Calculated properties

Zr4CoP in P4/mcc, #124 by r2SCAN meta-GGA => Zr 4d orbital occupancy per atom 3.1, centre of gravity of the occupied Zr 4d states with respect to the Fermi energy -1.68 eV, Co 3d orbital occupancy per atom 7.9, centre of gravity of the occupied Co 3d states with respect to the Fermi energy -1.84 eV, P 3p orbital occupancy per atom 3.7, centre of gravity of the occupied P 3p states with respect to the Fermi energy -4.12 eV